First-principles data

| Compound | Symmetry | Theory | Result |
|---|---|---|---|
| IrNi3SiGe3 | Pm | MACE-MPA-0 (machine-learned potential) | unit cell volume (Z = 1) 111.3 Å³ |
| Bi2Se2Te | R3m | r2SCAN+D3(BJ) | cell volume V (hexagonal axes, Z = 3) 462.7 Å³ |